K3 O14 V5 in P-1
functional: r2SCAN
unit cell volume: 689.5 Å³
number of formula units Z: 2

β-cristobalite SiO2 in I-42d
functional: CHGNet 0.3.0 (machine-learned potential)
unit cell volume: 190.2 Å³
number of formula units Z: 4
volume per atom: 15.85 Å³

Bi1 K2 Rb1 Se3 in P2_13
functional: r²SCAN+rVV10
unit cell volume: 949.8 Å³
number of atoms in the cell: 28

B2 Ba1 C2 in I4/mcm
functional: PET-OMAD-S (machine-learned potential)
unit cell volume (Z = 4): 259.7 Å³
volume per atom: 12.99 Å³

Al1 Cl1 Se1 in P-1
functional: rVV10
unit cell volume: 157.5 Å³
number of atoms in the cell: 6

As1 In1 in Cmcm
functional: PBEsol
unit cell volume (Z = 12): 548.8 Å³

Nd2BC in C2/m
functional: r²SCAN+D4
unit cell volume: 348.8 Å³
number of atoms in the cell: 16

Au1 O6 Sr2 Ta1 in P2_1/m
functional: r2SCAN
unit cell volume: 283.6 Å³
number of atoms in the cell: 20
volume per atom: 14.18 Å³

C1 Mo1 Re1 in P6_3mc
functional: r2SCAN
unit cell volume: 71.40 Å³
number of atoms in the cell: 6

Bi1 In1 Se3 in R3m
functional: r²SCAN+rVV10
unit cell volume (hexagonal axes, 15 atoms): 407.6 Å³
volume per atom: 27.17 Å³

Si4 Ta1 Ti3 in Pmm2
functional: PET-OMat-S (machine-learned potential)
unit cell volume: 121.8 Å³
number of formula units Z: 1

Cr4 N5 Zr1 in R-3m
functional: r2SCAN
unit cell volume (hexagonal axes, Z = 3): 285.9 Å³
volume per atom: 9.530 Å³

As1 Be1 Ni2 in Pmmn
functional: PBE
unit cell volume: 88.80 Å³
number of atoms in the cell: 8

Ga1 La1 O6 Y2 in P3m1
functional: MACE-MPA-0 (machine-learned potential)
unit cell volume: 136.6 Å³
number of atoms in the cell: 10

IrSb3 in Im-3
functional: r2SCAN
unit cell volume: 811.2 Å³
number of atoms in the cell: 32

Ge1 Li2 Se3 in Imm2
functional: PBEsol
unit cell volume (12 atoms): 277.6 Å³

Ag2 Zn3 in Immm
functional: r2SCAN
unit cell volume (10 atoms): 154.3 Å³
volume per atom: 15.43 Å³

YV2O5 in P21/c
functional: r²SCAN+U
unit cell volume: 363.5 Å³
number of formula units Z: 4

YGaN2 in R-3m
functional: MACE-MPA-0 (machine-learned potential)
unit cell volume (hexagonal axes, 12 atoms): 146.1 Å³

Al7 B1 N8 in Pm
functional: PBE
unit cell volume: 160.8 Å³
number of atoms in the cell: 16

C2 Sr1 in C2/m
functional: r²SCAN-L
unit cell volume: 229.7 Å³
number of formula units Z: 4

CaLaCuGa in F-43m
functional: MS-B86bl
unit cell volume: 398.2 Å³
number of atoms in the cell: 16

S1 Sc2 Se2 in P-6m2
functional: PBE
unit cell volume (Z = 1): 127.2 Å³
volume per atom: 25.43 Å³

Hg1 Pb1 Se2 in R3m
functional: r²SCAN+rVV10
unit cell volume (hexagonal axes): 388.3 Å³
number of formula units Z: 3

NaCuSe in P4/nmm
functional: r2SCAN
unit cell volume (Z = 2): 112.1 Å³

Ho2 S2 Te1 in P-3m1
functional: r2SCAN
unit cell volume: 130.4 Å³
number of formula units Z: 1

Ga3 Li2 O8 Sb1 in R-3m
functional: r2SCAN
unit cell volume (hexagonal axes): 442.3 Å³
number of formula units Z: 3
volume per atom: 10.53 Å³

Cd2Pb2SSe3 in P3m1
functional: r2SCAN
unit cell volume: 259.0 Å³
number of formula units Z: 1

NaMgAs in P4/nmm
functional: PET-OMAD-S (machine-learned potential)
unit cell volume (6 atoms): 136.7 Å³

Nb12 Ta2 Ti1 in I4/m
functional: PBEsol
unit cell volume (Z = 2): 523.5 Å³

ordered Sn0.75Ge0.25 in P-4m2
functional: r2SCAN
unit cell volume (4 atoms): 128.2 Å³

MnP-type PtGe in Pnma
functional: OFR2
unit cell volume: 129.8 Å³
number of atoms in the cell: 8